- LiLaOS (space group P4/nmm): DFT-PBE volume of the unit cell 141.9 Å³, number of atoms in the cell 8
- Sn2SrBaSb (space group Imm2): r2SCAN+rVV10 unit-cell volume 358.8 Å³, number of atoms in the cell 10
- GeSi6C7 (space group I-4m2): DFT-PBEsol conventional cell volume (Z = 2) 295.4 Å³
- LiAuF2 (space group R-3m): DFT-r2SCAN unit cell volume (hexagonal axes) 143.2 Å³, number of formula units Z 3, volume per atom 11.93 Å³